First-principles data

formula, space group, method, vibrational free energy (50 K) [meV/atom], vibrational free energy (100 K) [meV/atom], vibrational free energy (200 K) [meV/atom], vibrational free energy (298 K) [meV/atom], vibrational free energy (600 K) [meV/atom], vibrational free energy (1000 K) [meV/atom]
SnSe2, I-42d, r2SCAN+rVV10, 23, 16, -11, -50, -211, -485
RuZn3, "I4/mmm, #139", r²SCAN, 30, 26, 8, -21, -155, -391